{"formula": "Mo3Ga/Ge(111) Schottky junction", "xc": "r2SCAN with HSE06 band edges", "remark": "this method failed its lab check", "n-type SBH [eV]": 0.54, "p-type SBH [eV]": 0.12}
{"formula": "TiAl/CdS(10-10) Schottky junction", "xc": "r2SCAN with HSE06 band edges", "remark": "this method failed a lab check: a barrier's change between two contacts on one III–V crystal; this method failed a lab check: a barrier's change between two nitrides or other such compounds on Si or Ge", "n-type SBH [eV]": 0.0500, "p-type SBH [eV]": 2.11}